- tetragonal Y$_4$Co$_3$Ga$_{16}$ intermetallic in #123: DFT (r2SCAN) CIE 1976 lightness 81, a* 0.00, CIELAB b* 0.00, colour coordinate C* (CIELAB) 0.00